Computed values

Compound  Space group  Functional  Energy above hull [meV/atom]  Cohesive energy [eV/atom]  States at Fermi level [per eV per atom]  Unenhanced Sommerfeld coefficient [mJ/(mol K²)]  Density [g/cm³]
RhPd3As2  Ibam, #72  r2SCAN  46  4.31  0.41  5.76  9.99
Y3Rh2Ga3  Cmcm, #63  r2SCAN  25  4.84  0.56  10.56  6.94